Calculated properties

PmNd2CeN4 (P2/m, No. 10) was studied in r2SCAN, where its energy above the hull (EAH) equals 4 meV per atom, its density of states at the Fermi level equals 0.53 per eV per atom, its γ_bare equals 10.00 mJ/(mol K²), its density equals 7.82 g/cm³ and its total magnetisation with the Nd and Pm 4f moments omitted equals 0.47 μB per formula unit. Within PBEsol+DMFT, Pt2V3Ta3 (R32, No. 155) is found to have a Sommerfeld constant of 37.912 mJ/(mol K²).